crystal	symmetry	method	result	experimental value
inverse spinel iron orthotitanate	Imma, no. 74	vdW-DF3-opt2	theoretical VBM–CBM gap 0.00 eV	Fe2TiO4 (Fd-3m): band gap = 2.2 eV
BaZnFeF7	P21/c, no. 14	r²SCAN+U	C46 -7.4 GPa	-
GdScGe2O7	C2	r2SCAN	C11 265 GPa; C12 93.8 GPa; C13 111 GPa; C22 166 GPa; C23 105 GPa; C33 198 GPa	-
RbNa2Sn2Br7	Imm2, no. 44	r²SCAN+rVV10 shifted to the HSE06 gap	refractive index n (λ → ∞) 2.27; electronic dielectric constant 5.18; n(589 nm) 2.50; optical birefringence (λ → ∞) 0.245; optical birefringence at 589 nm 0.279; E_onset (direct absorption, α = 1/μm) 1.57 eV	-
Ni4Sn	Imma, no. 74	r2SCAN	(ρλ)_max (worst transport axis) 15.0 ×10⁻¹⁶ Ω m²; spin polarization of the current 53 %	-
C7H8N6O2S	P-1, no. 2	HSE06	theoretical Eg^dir 2.92 eV; bandgap calculated with spin–orbit coupling (SOC) 2.89 eV	-
tistarite (titanium(III) oxide)	-	revTPSS	spin moment per Ti atom 0.00 μB	-
La8P3OTe4	R-3m, no. 166	r²SCAN+rVV10	width of the hyperbolic region 0.00 eV; average interband contribution to Im(ε) in the 800–2500 nm range 13	-